1. TiO2 (P3121): Buckingham (force field) unit cell volume 192.6 Å³, number of atoms in the cell 9
2. NbWSe4 (Pm): r²SCAN+rVV10 unit cell volume (6 atoms) 128.0 Å³
3. Mn3Ge (Pm-3m): PBEsol unit cell volume 46.35 Å³, number of atoms in the cell 4
4. FeSiB (C2/m): r2SCAN unit cell volume 119.9 Å³, number of atoms in the cell 12, volume per atom 9.990 Å³
5. PtSn4 (Ccce): PET-MAD-S 1.6 (machine-learned potential) unit cell volume (Z = 4) 480.6 Å³
6. Bi4P2S3 (P-3m1): HSE06+D3 unit cell volume 228.8 Å³, number of formula units Z 1
7. ordered Ga0.2Al0.8Sb (Imm2): PET-MAD-S 1.6 (machine-learned potential) unit cell volume (20 atoms) 588.6 Å³, volume per atom 29.43 Å³
8. L10 TaIr: LAK unit cell volume (Z = 1) 32.62 Å³
9. MgCd2Zn3Te6 (Cm): r2SCAN unit cell volume (Z = 2) 757.8 Å³
10. Mg2HgIn2Ga (Pm): PBEsol unit cell volume 261.4 Å³, number of formula units Z 2, volume per atom 21.78 Å³
11. Li2TiS3 (C2/m): r2SCAN unit cell volume 394.1 Å³, number of formula units Z 4
12. As2SSe2 (R-3m): PBEsol+D3(BJ) unit cell volume (hexagonal axes, Z = 3) 315.0 Å³, volume per atom 21.00 Å³
13. V2NiCu (P4/mmm): r2SCAN unit cell volume (4 atoms) 48.44 Å³
14. ZnCdSe2 (R3m): PET-OMat-S (machine-learned potential) unit cell volume (hexagonal axes, 12 atoms) 320.4 Å³
15. MgYNO (Pmc21): HSE06 unit cell volume (8 atoms) 114.3 Å³
16. Zr4AuCu (I422): OFR2 unit cell volume 236.7 Å³, number of formula units Z 2
17. SrGa2Po4 (I422): PET-MAD-S 1.6 (machine-learned potential) unit cell volume 497.7 Å³, number of atoms in the cell 14, volume per atom 35.55 Å³
18. Sn7Ge4Si (P3m1): PET-OMat-S (machine-learned potential) unit cell volume (12 atoms) 370.2 Å³
19. LiMgB3C3 (P6_322): r²SCAN+rVV10 unit cell volume (16 atoms) 138.7 Å³, volume per atom 8.670 Å³
20. BaUZrO6 (P-31c): r2SCAN unit cell volume 311.4 Å³, number of atoms in the cell 18
21. MgZnGa (I4mm): WC unit cell volume (6 atoms) 105.4 Å³
22. Ce6Fe2Ga (C2/m): r2SCAN unit cell volume (Z = 2) 417.6 Å³, volume per atom 23.20 Å³
23. Li3Ca2Ni3N3 (P-62m): r2SCAN unit cell volume (Z = 1) 160.2 Å³, volume per atom 14.56 Å³
24. Cs2AuAlAs2 (Ibam): r2SCAN unit cell volume 765.6 Å³, number of formula units Z 4, volume per atom 31.90 Å³
25. Li4Si2H (Cmmm): r2SCAN unit cell volume (Z = 2) 181.6 Å³, volume per atom 12.97 Å³
26. ScS (P63/mmc): PET-MAD-S 1.6 (machine-learned potential) unit cell volume (Z = 2) 72.35 Å³
27. Co3TeO6 (R3): r²SCAN+rVV10 unit cell volume (hexagonal axes, 30 atoms) 316.8 Å³, volume per atom 10.56 Å³
28. Dy2Co3Cu9Si7 (P-6): PBE unit cell volume 285.0 Å³, number of atoms in the cell 21
29. YW2MoO8 (P2/c): r²SCAN+U unit cell volume (Z = 2) 295.2 Å³
30. Ti2GaN (R-3m): LDA unit cell volume (hexagonal axes) 149.3 Å³, number of formula units Z 3
31. Cs2AgGaCl6 (P-3m1): LDA unit cell volume 263.2 Å³, number of formula units Z 1
32. KHgMnCl5 (C2/c): r²SCAN+U+rVV10 unit cell volume (Z = 4) 881.9 Å³, volume per atom 27.56 Å³